DFT results

monoclinic AmB$_2$F$_{10}$H (#11) / r²SCAN / net moment 0.43 μB per atom
RbMgCrCl6 (P312), on the lattice of RbMgCrBr6 / GGA-PBEsol / net moment 0.33 μB per atom